Q: What does DFT-r2SCAN give for Ba2PdCuP2 (P-6m2) (remark: metallic, and in good metals electrons carry most of the heat)?
A: The Wiedemann–Franz electronic thermal conductivity at 300 K is 23 W m⁻¹ K⁻¹, the ratio of bulk to shear moduli (K/G) is 1.88, the longitudinal acoustic velocity is 4.46 km s⁻¹, the speed of sound (transverse waves) is 2.49 km s⁻¹, the Debye-averaged speed of sound is 2.77 km s⁻¹, the Debye temperature θD is 286 K and the minimum lattice thermal conductivity is 0.63 W m⁻¹ K⁻¹.

Task: estimate the DFT-r2SCAN result for AlTiN2 (P4/mmm) (remark: metallic, and in good metals electrons carry most of the heat).
Answer: Wiedemann–Franz electronic thermal conductivity at 300 K 55 W m⁻¹ K⁻¹, ratio of bulk to shear moduli (K/G) 1.38, longitudinal acoustic velocity 10.8 km s⁻¹, speed of sound (transverse waves) 6.54 km s⁻¹, Debye-averaged speed of sound 7.23 km s⁻¹, Debye temperature θD 1034 K and minimum lattice thermal conductivity 3.1 W m⁻¹ K⁻¹

Task: estimate the DFT-r2SCAN result for Ta8W (I4/mmm) (remark: metallic, and in good metals electrons carry most of the heat).
Answer: Wiedemann–Franz electronic thermal conductivity at 300 K 40 W m⁻¹ K⁻¹, ratio of bulk to shear moduli (K/G) 2.90, longitudinal acoustic velocity 4.29 km s⁻¹, speed of sound (transverse waves) 2.08 km s⁻¹, Debye-averaged speed of sound 2.34 km s⁻¹, Debye temperature θD 267 K and minimum lattice thermal conductivity 0.69 W m⁻¹ K⁻¹

Task: estimate the DFT-r2SCAN result for Ru2Al3 (I4/mmm) (at 300 K) (remark: metallic, and in good metals electrons carry most of the heat; the lattice part leaves out scattering by electrons, so may be too high).
Answer: Wiedemann–Franz electronic thermal conductivity at 300 K 87 W m⁻¹ K⁻¹, κ_lat 16 W m⁻¹ K⁻¹, κL (isotopically pure) 17 W m⁻¹ K⁻¹, κph with boundary scattering for 100 nm grains 9.5 W m⁻¹ K⁻¹, lattice component of thermal diffusivity 6.2 mm²/s, isochoric volumetric heat capacity 2.66 MJ/(m³ K) and heat-capacity-weighted anharmonic phonon linewidth as a percentage of frequency 0.72

Task: estimate the DFT-r2SCAN result for HfAl2Ge (I4/mmm) (remark: metallic, and in good metals electrons carry most of the heat).
Answer: Wiedemann–Franz electronic thermal conductivity at 300 K 36 W m⁻¹ K⁻¹, ratio of bulk to shear moduli (K/G) 1.61, longitudinal acoustic velocity 5.36 km s⁻¹, speed of sound (transverse waves) 3.12 km s⁻¹, Debye-averaged speed of sound 3.46 km s⁻¹, Debye temperature θD 402 K and minimum lattice thermal conductivity 0.98 W m⁻¹ K⁻¹

Task: estimate the DFT-r2SCAN result for Ca3CuAl3Ge2 (P-62m) (remark: metallic, and in good metals electrons carry most of the heat).
Answer: Wiedemann–Franz electronic thermal conductivity at 300 K 25 W m⁻¹ K⁻¹, ratio of bulk to shear moduli (K/G) 1.22, longitudinal acoustic velocity 6.04 km s⁻¹, speed of sound (transverse waves) 3.78 km s⁻¹, Debye-averaged speed of sound 4.17 km s⁻¹, Debye temperature θD 455 K and minimum lattice thermal conductivity 1.0 W m⁻¹ K⁻¹

Task: estimate the DFT-r2SCAN result for TbNi4Si (Cmmm) (remark: metallic, and in good metals electrons carry most of the heat).
Answer: Wiedemann–Franz electronic thermal conductivity at 300 K 47 W m⁻¹ K⁻¹, ratio of bulk to shear moduli (K/G) 2.19, longitudinal acoustic velocity 5.59 km s⁻¹, speed of sound (transverse waves) 2.98 km s⁻¹, Debye-averaged speed of sound 3.33 km s⁻¹, Debye temperature θD 418 K and minimum lattice thermal conductivity 1.1 W m⁻¹ K⁻¹

Q: What does DFT-r2SCAN give for Zr5O2N (C2/c) (remark: metallic, and in good metals electrons carry most of the heat)?
A: The Wiedemann–Franz electronic thermal conductivity at 300 K is 5.4 W m⁻¹ K⁻¹, the ratio of bulk to shear moduli (K/G) is 1.66, the longitudinal acoustic velocity is 6.89 km s⁻¹, the speed of sound (transverse waves) is 3.99 km s⁻¹, the Debye-averaged speed of sound is 4.42 km s⁻¹, the Debye temperature θD is 534 K and the minimum lattice thermal conductivity is 1.4 W m⁻¹ K⁻¹.

Task: estimate the DFT-r2SCAN result for Sc2HfZnN (P4/mmm) (remark: metallic, and in good metals electrons carry most of the heat).
Answer: PBEsol Wiedemann-Franz electronic thermal conductivity κel at 300 K 30 W m⁻¹ K⁻¹, ratio of bulk to shear moduli (K/G) 1.30, longitudinal acoustic velocity 6.18 km s⁻¹, speed of sound (transverse waves) 3.81 km s⁻¹, Debye-averaged speed of sound 4.20 km s⁻¹, Debye temperature θD 490 K and minimum lattice thermal conductivity 1.2 W m⁻¹ K⁻¹

Task: estimate the DFT-r2SCAN result for Nb3GaC (Cmcm) (remark: metallic, and in good metals electrons carry most of the heat).
Answer: Wiedemann–Franz electronic thermal conductivity at 300 K 15 W m⁻¹ K⁻¹, ratio of bulk to shear moduli (K/G) 2.12, longitudinal acoustic velocity 6.50 km s⁻¹, speed of sound (transverse waves) 3.50 km s⁻¹, Debye-averaged speed of sound 3.91 km s⁻¹, Debye temperature θD 473 K and minimum lattice thermal conductivity 1.2 W m⁻¹ K⁻¹

Q: What does DFT-r2SCAN give for BaV2P2 (I4/mmm) (remark: metallic, and in good metals electrons carry most of the heat)?
A: The Wiedemann–Franz electronic thermal conductivity at 300 K is 15 W m⁻¹ K⁻¹, the ratio of bulk to shear moduli (K/G) is 1.67, the longitudinal acoustic velocity is 5.16 km s⁻¹, the speed of sound (transverse waves) is 2.98 km s⁻¹, the Debye-averaged speed of sound is 3.31 km s⁻¹, the Debye temperature θD is 361 K and the minimum lattice thermal conductivity is 0.83 W m⁻¹ K⁻¹.

Q: What does DFT-r2SCAN give for B8 aluminium phosphide (at 300 K) (remark: metallic, and in good metals electrons carry most of the heat; the lattice part leaves out scattering by electrons, so may be too high)?
A: The Wiedemann–Franz electronic thermal conductivity at 300 K is 21 W m⁻¹ K⁻¹, the κL along a is 7.1 W m⁻¹ K⁻¹, the lattice contribution to the b-axis thermal conductivity is 7.1 W m⁻¹ K⁻¹ and the phonon thermal conductivity parallel to c is 9.6 W m⁻¹ K⁻¹.
Measurements on AlP (sphalerite, F-43m) find a thermal conductivity of 92 W/(m K) (300 K). Measurements on AlP (zincblende, F-43m) find a thermal conductivity of 0.9 W/(cm K), or 90 W/(m K).

Task: estimate the DFT-r2SCAN result for Y2FeRu3 (R-3m) (remark: metallic, and in good metals electrons carry most of the heat).
Answer: PBEsol Wiedemann-Franz electronic thermal conductivity κel at 300 K 16 W m⁻¹ K⁻¹, ratio of bulk to shear moduli (K/G) 3.96, longitudinal acoustic velocity 4.89 km s⁻¹, speed of sound (transverse waves) 2.13 km s⁻¹, Debye-averaged speed of sound 2.40 km s⁻¹, Debye temperature θD 276 K and minimum lattice thermal conductivity 0.76 W m⁻¹ K⁻¹

Task: estimate the DFT-r2SCAN result for Sr2AuAl7 (P-4m2) (remark: metallic, and in good metals electrons carry most of the heat).
Answer: Wiedemann–Franz electronic thermal conductivity at 300 K 38 W m⁻¹ K⁻¹, ratio of bulk to shear moduli (K/G) 1.77, longitudinal acoustic velocity 5.09 km s⁻¹, speed of sound (transverse waves) 2.89 km s⁻¹, Debye-averaged speed of sound 3.22 km s⁻¹, Debye temperature θD 343 K and minimum lattice thermal conductivity 0.78 W m⁻¹ K⁻¹

Q: What does DFT-r2SCAN give for MgNiP (P4/nmm) (remark: metallic, and in good metals electrons carry most of the heat)?
A: The Wiedemann–Franz electronic thermal conductivity at 300 K is 27 W m⁻¹ K⁻¹, the ratio of bulk to shear moduli (K/G) is 1.88, the longitudinal acoustic velocity is 6.64 km s⁻¹, the speed of sound (transverse waves) is 3.71 km s⁻¹, the Debye-averaged speed of sound is 4.13 km s⁻¹, the Debye temperature θD is 510 K and the minimum lattice thermal conductivity is 1.3 W m⁻¹ K⁻¹.

Q: What does DFT-r2SCAN give for D022 TaNi3 (I4/mmm) (at 300 K) (remark: metallic, and in good metals electrons carry most of the heat; the lattice part leaves out scattering by electrons, so may be too high)?
A: The Wiedemann–Franz electronic thermal conductivity at 300 K is 76 W m⁻¹ K⁻¹, the κ_lat is 15 W m⁻¹ K⁻¹, the κL (isotopically pure) is 16 W m⁻¹ K⁻¹, the κph with boundary scattering for 100 nm grains is 10 W m⁻¹ K⁻¹, the lattice component of thermal diffusivity is 4.6 mm²/s, the isochoric volumetric heat capacity is 3.21 MJ/(m³ K) and the heat-capacity-weighted anharmonic phonon linewidth as a percentage of frequency is 0.56.

Task: estimate the DFT-r2SCAN result for Y3Pd4 (R-3) (remark: metallic, and in good metals electrons carry most of the heat).
Answer: Wiedemann–Franz electronic thermal conductivity at 300 K 22 W m⁻¹ K⁻¹, ratio of bulk to shear moduli (K/G) 3.83, longitudinal acoustic velocity 4.10 km s⁻¹, speed of sound (transverse waves) 1.81 km s⁻¹, Debye-averaged speed of sound 2.04 km s⁻¹, Debye temperature θD 221 K and minimum lattice thermal conductivity 0.57 W m⁻¹ K⁻¹

Q: What does DFT-r2SCAN give for WB2 (tungsten diboride) (Pmmn) (remark: metallic, and in good metals electrons carry most of the heat)?
A: The Wiedemann–Franz electronic thermal conductivity at 300 K is 75 W m⁻¹ K⁻¹, the ratio of bulk to shear moduli (K/G) is 1.27, the longitudinal acoustic velocity is 7.42 km s⁻¹, the speed of sound (transverse waves) is 4.60 km s⁻¹, the Debye-averaged speed of sound is 5.07 km s⁻¹, the Debye temperature θD is 712 K and the minimum lattice thermal conductivity is 2.1 W m⁻¹ K⁻¹.

Q: What does DFT-r2SCAN give for trigonal dititanium carbide (R-3m) (remark: metallic, and in good metals electrons carry most of the heat)?
A: The Wiedemann–Franz electronic thermal conductivity at 300 K is 25 W m⁻¹ K⁻¹, the ratio of bulk to shear moduli (K/G) is 2.06, the longitudinal acoustic velocity is 7.21 km s⁻¹, the speed of sound (transverse waves) is 3.91 km s⁻¹, the Debye-averaged speed of sound is 4.36 km s⁻¹, the Debye temperature θD is 550 K and the minimum lattice thermal conductivity is 1.5 W m⁻¹ K⁻¹.

Task: estimate the DFT-r2SCAN result for SrAlSi2 (P-3m1) (remark: metallic, and in good metals electrons carry most of the heat).
Answer: Wiedemann–Franz electronic thermal conductivity at 300 K 12 W m⁻¹ K⁻¹, ratio of bulk to shear moduli (K/G) 1.52, longitudinal acoustic velocity 6.01 km s⁻¹, speed of sound (transverse waves) 3.56 km s⁻¹, Debye-averaged speed of sound 3.94 km s⁻¹, Debye temperature θD 413 K and minimum lattice thermal conductivity 0.90 W m⁻¹ K⁻¹

Q: What does DFT-r2SCAN give for Ba2Mg3Al (R-3m) (remark: metallic, and in good metals electrons carry most of the heat)?
A: The Wiedemann–Franz electronic thermal conductivity at 300 K is 11 W m⁻¹ K⁻¹, the ratio of bulk to shear moduli (K/G) is 1.62, the longitudinal acoustic velocity is 3.85 km s⁻¹, the speed of sound (transverse waves) is 2.24 km s⁻¹, the Debye-averaged speed of sound is 2.48 km s⁻¹, the Debye temperature θD is 234 K and the minimum lattice thermal conductivity is 0.46 W m⁻¹ K⁻¹.

Task: estimate the DFT-r2SCAN result for Nb4AlC3 (P63/mmc) (at 300 K) (remark: metallic, and in good metals electrons carry most of the heat; the lattice part leaves out scattering by electrons, so may be too high).
Answer: Wiedemann–Franz electronic thermal conductivity at 300 K 17 W m⁻¹ K⁻¹, κ_lat 51 W m⁻¹ K⁻¹, κL (isotopically pure) 52 W m⁻¹ K⁻¹, κph with boundary scattering for 100 nm grains 26 W m⁻¹ K⁻¹, lattice component of thermal diffusivity 21 mm²/s, isochoric volumetric heat capacity 2.45 MJ/(m³ K) and heat-capacity-weighted anharmonic phonon linewidth as a percentage of frequency 0.19
In the lab, it shows a thermal conductivity of 13.5 W/(m K) (298 K).

Q: What does DFT-r2SCAN give for PrPt3B (P4mm) (remark: metallic, and in good metals electrons carry most of the heat)?
A: The Wiedemann–Franz electronic thermal conductivity at 300 K is 89 W m⁻¹ K⁻¹, the ratio of bulk to shear moduli (K/G) is 2.78, the longitudinal acoustic velocity is 4.28 km s⁻¹, the speed of sound (transverse waves) is 2.11 km s⁻¹, the Debye-averaged speed of sound is 2.37 km s⁻¹, the Debye temperature θD is 277 K and the minimum lattice thermal conductivity is 0.73 W m⁻¹ K⁻¹.

Task: estimate the DFT-r2SCAN result for Sc6Ga2O (Fm-3m) (remark: metallic, and in good metals electrons carry most of the heat).
Answer: Wiedemann–Franz electronic thermal conductivity at 300 K 9.2 W m⁻¹ K⁻¹, ratio of bulk to shear moduli (K/G) 2.00, longitudinal acoustic velocity 5.84 km s⁻¹, speed of sound (transverse waves) 3.20 km s⁻¹, Debye-averaged speed of sound 3.57 km s⁻¹, Debye temperature θD 401 K and minimum lattice thermal conductivity 0.97 W m⁻¹ K⁻¹